Calculated properties

We ran GW (G0W0@r²SCAN) on monoclinic C10H6B2F4N4 (space group C2/m, #12) and found that its calculated smallest direct gap is 6.765 eV. We ran r2SCAN on tetragonal MgHf2Mo (space group P4/mmm, #123) and found that its bulk modulus is 93 GPa. We ran optB88-vdW on the rhombohedral Ir3Zn2 (10-11) surface (space group R-3m, #166) (9.4 Å film) and found that its density of states within about 0.2 eV of the Fermi level is 0.892 states/eV per atom. When tetragonal CePdGa6 (space group P4/mmm, #123) is calculated with optPBE-vdW, the spin polarisation near the Fermi level is 63.31 % and the largest spin moment on one atom is 0.750 μB. When trigonal RbAgHfF6 (space group P-31c, #163) is calculated with r2SCAN, the mean Bader charge (Rb) is 0.94 e, the mean Bader charge (Ag) is 0.80 e, the mean Bader charge (Hf) is 2.90 e and the mean Bader charge (F) is -0.77 e. We ran r²SCAN+rVV10 on tetragonal Cs2InI5 (space group I4mm, #107) and found that its field gradient Vzz (Cs) is 1.87 ×10²¹ V/m², its field gradient's asymmetry (Cs) is 0.76, its quadrupole coupling size (Cs) is 0.155 MHz, its highest NQR line (Cs) is 0.031 MHz, its field gradient Vzz (In) is 3.85 ×10²¹ V/m² and its field gradient's asymmetry (In) is 0.00. We ran r2SCAN on tetragonal Pr2Hf2O5S2 (space group I4/mmm, #139) and found that its volume is 17.5 Å³ per atom. When monoclinic NH4La(SO4)2 (space group P21/m, #11) is calculated with r2SCAN, the electrons per atom (filled shells, La 4f) is 0.2, the band centre from the valence band top (filled shells, La 4f) is -2.38 eV, the electrons per atom (filled shells, S 3p) is 1.2, the band centre from the valence band top (filled shells, S 3p) is -5.91 eV, the electrons per atom (filled shells, O 2p) is 4.8 and the band centre from the valence band top (filled shells, O 2p) is -2.60 eV.